First-principles data

DFT-r2SCAN run on La3Pd3Cu2 (Cmcm) finished: cell volume V = 717.4 Å³, number of atoms in the cell = 32, volume per atom = 22.42 Å³
DFT (LDA) run on B33 ZrNi finished: unit cell volume = 125.1 Å³, number of formula units Z = 4
PET-OMAD-S (machine-learned potential) run on In3AlAs4 (P3m1) finished: conventional cell volume (8 atoms) = 214.9 Å³
PET-OMat-S+D3(BJ) (machine-learned potential) run on SbAlBr6 (C2/m) finished: volume of the unit cell = 1102 Å³, number of formula units Z = 4
SevenNet-l3i5 (machine-learned potential) run on LaScAl2O6 (P4/mmm) finished: volume of the unit cell (Z = 1) = 103.8 Å³
DFT-PBEsol run on MgAg2GeSe4 (I-4) finished: conventional cell volume (16 atoms) = 403.4 Å³
r2SCAN+rVV10 run on Rb2KAu3As2 (R-3m) finished: unit-cell volume (hexagonal axes, 24 atoms) = 690.5 Å³
MACE-MPA-0 (machine-learned potential) run on Hf3Zn2In (P4/mmm) finished: unit-cell volume = 115.4 Å³, number of formula units Z = 1, volume per atom = 19.23 Å³
DFT-PBE run on PtAuPd2Zn4 (Pmmm) finished: conventional cell volume = 118.7 Å³, number of atoms in the cell = 8
DFT-r2SCAN run on Sr2NbSbO6 (R3) finished: unit cell volume (hexagonal axes, Z = 3) = 479.1 Å³
r2SCAN+rVV10 run on PbIrBr6 (C2/m) finished: unit cell volume = 526.4 Å³, number of atoms in the cell = 16
DFT-PBEsol run on Sc2MnGaC (C2/m) finished: volume of the unit cell = 147.1 Å³, number of atoms in the cell = 10
DFT-PBEsol run on Ag2LaCu (F-43m) finished: volume of the unit cell (Z = 4) = 326.5 Å³, volume per atom = 20.40 Å³
DFT-PBE run on MgIn2GeO6 (P-6m2) finished: volume of the conventional unit cell = 125.4 Å³, number of formula units Z = 1
PET-MAD-S 1.6 (machine-learned potential) run on Mg3WAs3 (Cmcm) finished: unit cell volume (Z = 4) = 567.5 Å³
MACE-MPA-0 (machine-learned potential) run on HfTaNb5N7 (Cm) finished: unit cell volume = 313.9 Å³, number of formula units Z = 2
DFT (LDA) run on TiMnRhGe (F-43m) finished: cell volume V = 202.7 Å³, number of formula units Z = 4
PBEsol+D3 run on Zn2PbGeAs4 (C2) finished: unit cell volume = 384.5 Å³, number of atoms in the cell = 16
BEEF-vdW run on VCrNi8 (P4/m) finished: unit cell volume = 111.5 Å³, number of formula units Z = 1, volume per atom = 11.15 Å³
DFT-r2SCAN run on Sc2HfWOs2 (P4/mmm) finished: volume of the conventional unit cell = 105.4 Å³, number of atoms in the cell = 6
rVV10 run on Ti2VNi (P4/mmm) finished: unit-cell volume = 57.80 Å³, number of formula units Z = 1
DFT-HSE06 run on tantalum digermanide (Fmmm) finished: unit cell volume (12 atoms) = 192.2 Å³
DFT-PBEsol run on Ti3Ni3In2Ga (Amm2) finished: cell volume V (18 atoms) = 267.3 Å³
PET-OMat-S (machine-learned potential) run on GaAl4N5 (I-4) finished: unit cell volume = 217.4 Å³, number of formula units Z = 2
revPBE run on VNbC2 (P-6m2) finished: volume of the conventional unit cell (4 atoms) = 41.04 Å³
DFT-r2SCAN run on ZrBi2 (I4/mcm) finished: cell volume = 320.4 Å³, number of formula units Z = 4
DFT-HSE06 run on Na2YAuI5Br (P1) finished: unit-cell volume = 386.6 Å³, number of atoms in the cell = 10
HSE06+D3 run on Mg4Te3S (Pmm2) finished: unit cell volume = 232.4 Å³, number of formula units Z = 1, volume per atom = 29.05 Å³
M06-SX run on NaAgPtCl6 (P312) finished: unit-cell volume (Z = 1) = 226.8 Å³
DFT-r2SCAN run on NbMo (Cmmm) finished: conventional cell volume (Z = 2) = 66.74 Å³
mBEEF run on L12 NbZn3 finished: volume of the unit cell = 58.24 Å³, number of atoms in the cell = 4, volume per atom = 14.56 Å³
DFT-r2SCAN run on Hf2AlC MAX phase (P63/mmc) finished: volume of the conventional unit cell = 132.2 Å³, number of formula units Z = 2, volume per atom = 16.53 Å³